r2SCAN+rVV10 run on AgZnGaSe₃ in Cm finished: conventional cell volume (12 atoms) = 285.7 Å³
r²SCAN run on RbNaMgCdBi2 in Pmm2 finished: conventional cell volume = 204.5 Å³, number of atoms in the cell = 6
r²SCAN run on YMnCo in Imma finished: conventional cell volume = 204.6 Å³, number of atoms in the cell = 12
r²SCAN run on BeAg₂SnTe₂S₂ in C2 finished: conventional cell volume (16 atoms) = 407.3 Å³
rev-vdW-DF2 run on Re4S4Te3Se in R3m finished: conventional cell volume (hexagonal axes, 36 atoms) = 761.1 Å³, volume per atom = 21.14 Å³
PET-OMat-S (machine-learned potential) run on Zr₄Ru₈SnGe₃ in Pm3̄m finished: conventional cell volume = 253.6 Å³, number of formula units Z = 1
r²SCAN run on AlGa3SnSb2Te in Cm finished: conventional cell volume (Z = 2) = 472.8 Å³, volume per atom = 29.55 Å³
r2SCAN+U run on Ba₈PrCr₇F₄₀ in P1 finished: conventional cell volume (Z = 1) = 803.6 Å³, volume per atom = 14.35 Å³